First-principles data

## HfO2 (P-3m1)
PBE+D3(BJ) results
conventional cell volume (Z = 1): 41.79 Å³

## β-CsSiH3
rSCAN results
cell volume V: 211.5 Å³
number of atoms in the cell: 10
volume per atom: 21.15 Å³